Calculated properties

crystal & space group & case & functional & Néel temperature in the mean-field approximation from a fit to HSE06 energies of magnetic configurations [K] & HSE06 Weiss constant from a fit to ordered spin states [K] & magnon bandwidth W from a fit to HSE06 energies of magnetic configurations [meV] & magnon velocity from HSE06 energy mapping [km s⁻¹] \\
\hline
BiWO$_{4}$ & No. 33 & transition: Néel & HSE06 fit to orders & 120 & 95 & 129 & 5.8 \\